* orthorhombic Ca$_2$In (space group Pnma, #62): r²SCAN resistivity at 300 K (a) 84 μΩ cm, resistivity at 300 K (b) 110 μΩ cm, resistivity at 300 K (c) 170 μΩ cm
* rhombohedral Ti$_5$C$_4$O (space group R-3m, #166): r²SCAN resistivity at 300 K (a) 87 μΩ cm, resistivity at 300 K (c) 57 μΩ cm